Simulation summary

r²SCAN with spin–orbit coupling gives holes in Bi3NbO7 in P-1 a maximum PF/τ at 300 K of 14 ×10¹⁰ W/(m K² s), a maximum PF/τ at 600 K of 23 ×10¹⁰ W/(m K² s) and a maximum PF/τ at 900 K of 27 ×10¹⁰ W/(m K² s).